Task: estimate the HSE06 result for BaCo2As2 in Fmmm.
Answer: average DOS within approximately ±0.4 eV of the Fermi level 0.375 states/eV per atom

Task: estimate the r2SCAN+SOC result for FrPdH in Cmcm.
Answer: valence-band spin splitting 0.00 meV, spin-splitting parameter α of the valence band 0.00 eV Å, energy separation of the spin-split conduction bands 0.00 meV and conduction band spin splitting parameter αc 0.00 eV Å

Task: estimate the r2SCAN result for MgP2 in Pna21.
Answer: electron effective mass 0.50 m₀

Task: estimate the r2SCAN result for LaWO4F in C2/m.
Answer: hole effective mass along a direction 15° from [101] 13 m₀ and hole effective mass along a direction 4° from [10−1] 18 m₀

Task: estimate the r2SCAN result for SrAg2F8 in I422.
Answer: bulk modulus B0 32 GPa

Q: What does HSE06 give for Sn3Bi4 in P-43m?
A: The calculated bandgap is 0.26 eV.

Task: estimate the PBEsol result for TiAu4 in C2/m.
Answer: average DOS within approximately ±0.2 eV of the Fermi level 0.443 states/eV per atom and ΔE relative to I4/m 57.90 meV per atom

Task: estimate the r2SCAN result for ScCu5Au6 in Cmmm.
Answer: CIE 1976 lightness 80, CIELAB a* (+ red, − green) 3, yellowness (b*) 0.00 and CIELAB chroma C* 3

Task: estimate the r2SCAN result for Ru-99 Mossbauer data on Mn2Ru(CN)6 in P-31m.
Answer: Ru Mössbauer isomer shift with respect to ruthenium metal 0.01 mm/s, ruthenium nuclear quadrupole coupling e²Qq -0.23 mm/s, EFG Vzz (Ru) -2.93 ×10²¹ V/m² and electric field gradient asymmetry η at the ruthenium nucleus 0.00

Task: estimate the optB88-vdW result for AlNbO4 in F-43m.
Answer: calculated direct band gap 4.952 eV

Task: estimate the r2SCAN result for the neutral H_i defect in Sn3Ge3Si in Cm (periodic cell with 42 atoms).
Answer: maximum change in position of a host atom 0.484 Å

Task: estimate the r2SCAN+rVV10 result for C6H10Cl6O2 in P21/c.
Answer: C44 3.5 GPa, C55 4.1 GPa, C66 5.5 GPa, C15 -1.6 GPa, C25 1.1 GPa and C35 0.9 GPa